First-principles data

We ran DFT (r2SCAN) on RhHf2N2 (I4/mmm) and found that its unit-cell volume (Z = 2) is 122.7 Å³ and its volume per atom is 12.27 Å³.
When Li2TaNbS6 (R3) is calculated with DFT (PBE), the cell volume (hexagonal axes) is 584.3 Å³ and the number of formula units Z is 3.
We ran PET-MAD-S 1.6 (machine-learned potential) on α-Ca and found that its unit cell volume is 172.5 Å³ and its number of atoms in the cell is 4.
We ran DFT (LDA) on AlB2-type NbB2 (P6/mmm) and found that its unit cell volume is 27.19 Å³ and its number of formula units Z is 1.
We ran DFT (PBE) on Ti3Rh5 (Cmmm) and found that its unit cell volume (Z = 2) is 234.4 Å³ and its volume per atom is 14.65 Å³.
We ran DFT (r2SCAN) on Ti5C2N3 (Immm) and found that its unit-cell volume (20 atoms) is 194.7 Å³.
We ran GAM on MoNi3 (Pmmm) and found that its unit cell volume (Z = 1) is 48.19 Å³.
We ran DFT (r2SCAN) on Hf2MoPd (P4/mmm) and found that its conventional cell volume (Z = 1) is 72.24 Å³.
When Ba2SrMn2O8 (R-3m) is calculated with hybrid DFT (HSE06), the unit-cell volume (hexagonal axes, Z = 3) is 589.6 Å³.
We ran hybrid DFT (HSE06) on ScAsTe (P4/nmm) and found that its unit cell volume is 131.8 Å³, its number of atoms in the cell is 6 and its volume per atom is 21.97 Å³.
We ran vdW-DF3-opt1 on CdGeN2 (I-42d) and found that its unit cell volume (16 atoms) is 210.2 Å³.
When RuPt3 (Cmmm) is calculated with PET-MAD-S 1.6 (machine-learned potential), the volume of the conventional unit cell is 118.3 Å³ and the number of formula units Z is 2.